First-principles data

We ran r2SCAN with spin–orbit coupling on GaTiV3Se8 in R3m and found that its magnetic hardness parameter κ is 2.02, its theoretical (BH)_max is 13 kJ/m³ and its spin magnetization is 0.25 T.